Computed values

At the r²SCAN+U and HSE06 level, HfV2O6 in Cm shows a static dielectric constant κ of 26.0.
At the HSE level, the cubic Si(110)/cubic Ge(110) interface, coincidence cell 3 (remark: this method missed its lab check) shows an E_c(film) - E_c(substrate) of -0.49 eV. When the interface of Ge with Si is measured, the conduction band offset is 0.16 eV (Si's edge is the higher, average over several interfaces, amorphous or crystalline overlayers, photoemission).
At the r²SCAN level, MgPdAgGa in F-43m shows a ⟨ε_2^inter⟩ (800–2500 nm) of 7.7.
At the r²SCAN level, MgSb2O2(PO4)2 in P1 shows a n(Sb 5s) per atom summed over filled states of 1.2, an occupied Sb 5s band centre relative to the VBM of -6.45 eV, a n(Sb 5p) per atom summed over filled states of 1.2, an occupied Sb 5p band centre relative to the VBM of -5.28 eV, a n(P 3p) per atom summed over filled states of 1.1 and an occupied P 3p band centre relative to the VBM of -5.90 eV.
At the HSE level, a neutral antimony antisite on the titanium site (13-fold site) in Ti6VSb2 in P-62m (27-atom supercell, elemental reference states) (remark: doubtful: it includes the strain energy of another functional's geometry) shows a formation energy of 1.39 eV.
According to r²SCAN, Ca4MgZn2 in R-3m has an average QTAIM atomic volume of Ca of 18.8 Å3, an average QTAIM atomic volume of Mg of 28.9 Å3 and an average QTAIM atomic volume of Zn of 50.4 Å3.
According to r²SCAN+rVV10, GaGeAsS in P3m1 (300 K) has a 3rd-order/2nd-order force ratio in percent for thermal displacements with classical statistics of 16, a percent of heat-carrying phonon scattering due to four-phonon processes of 8 and a Wigner coherence term as a percentage of total κ_L of 0.00.
At the r²SCAN+rVV10 level, Rb2LaPaSe4 in P2/m shows an average Rb Bader charge of 0.78 e, an average La Bader charge of 1.80 e, an average Pa Bader charge of 1.94 e and an average Se Bader charge of -1.33 e.
At the r²SCAN level, PbSO3 in Pnma shows a Pugh's ductility index (B/G) of 2.54, a compressional wave velocity of 3.74 km s⁻¹, a transverse elastic wave velocity v_t of 1.90 km s⁻¹, a v_m of 2.13 km s⁻¹, a Debye temperature T_D of 258 K and a theoretical minimum κ_L of 0.70 W m-1 K-1.
According to r²SCAN, V2SiO4 in Imma has a crystal density of 4.56 g/cm^3, a signed distance to the hull of all other phases (positive above) of 25 meV/atom and an atomization energy per atom of 6.20 eV per atom.
According to r²SCAN, LaFe2GeSi in I4mm has a magnetic ordering (Curie) temperature of 693 K, a mean-field critical temperature of 1160 K, a Weiss temperature of 1160 K and a magnon bandwidth of 494 meV.
At the r²SCAN level, SrCaAgGe in F-43m shows a PDOS(E_F) of strontium 4d orbitals per eV per atom of Sr of 0.47, a PDOS(E_F) of calcium 3d orbitals per eV per atom of Ca of 0.42, a PDOS(E_F) of silver 4d orbitals per eV per atom of Ag of 0.048, a PDOS(E_F) of germanium 4s orbitals per eV per atom of Ge of 0.016 and a PDOS(E_F) of germanium 4p orbitals per eV per atom of Ge of 0.91.
At the r²SCANh level, Ca5P3 in C2/m (remark: the magnetic order is undecided) shows a magnetic moment of 0.12 Bohr magnetons per atom.
According to r²SCAN, Ca2YSbO6 in Pc (remark: signs depend on the cell's orientation) has a 23 component of the linear electro-optic tensor r of -3.24 pm/V, a 11 component of the linear electro-optic tensor r of -1.91 pm/V, a 13 component of the linear electro-optic tensor r of 1.54 pm/V, a 21 component of the linear electro-optic tensor r of 1.39 pm/V, a 42 component of the linear electro-optic tensor r of -1.13 pm/V and a 31 component of the linear electro-optic tensor r of 0.95 pm/V.
At the HSE06 + SOC level, electron transport in barium gallate in Cc shows a maximum power factor per unit relaxation time (PF/τ) at 300 K of 2.6 ×10¹⁰ W/(m K² s), a maximum power factor per unit relaxation time (PF/τ) at 600 K of 7.2 ×10¹⁰ W/(m K² s) and a maximum power factor per unit relaxation time (PF/τ) at 900 K of 13 ×10¹⁰ W/(m K² s).
According to r²SCAN, LaPt2GaSi in P4/nmm has a N(E_F) of 0.50 per eV per atom.